CsBiS2 in R-3m | MACE-MPA-0 (machine-learned potential) | lowest optical phonon frequency at Γ (imaginary shown as negative): 38.19 cm^-1
La3AgO6 in P2/m | DFT (PBEsol) | lowest optical phonon frequency at Γ (imaginary shown as negative): 55.97 cm^-1